DFT results

crystal & space group & functional & unit cell volume [Å³] & number of atoms in the cell & volume per atom [Å³] \\
\hline
GaAlPAs & Cm & MACE-MPA-0 (machine-learned potential) & 530.6 & 24 & 22.11 \\